Calculated properties

Ba2GaGeN [P21/m], B dopant on a Ge site, in the growth that favours it most / r²SCAN+rVV10 with HSE06 band edges / formation energy ΔE_f with the Fermi level at the center of the bandgap 4.05 eV
CaLa2Ni4Al2 [C2/m] / r²SCAN / average Bader charge of Ca 1.36 e / average Bader charge of La 1.17 e / average Bader charge of Ni -1.43 e / average Bader charge of Al 1.00 e
In8P6AsSb [Pm] / r²SCAN+D3(BJ) / calculated widest band gap in the vicinity of the Fermi level 0.232 eV / calculated occupied-unoccupied gap 0.232 eV
S4Sc2Zn [Fd-3m], S on the Zn site / r²SCAN with HSE06 band edges (remark: further charges may be stable) / emission linewidth at room temperature for electron capture by the +1 charge state 0.43 eV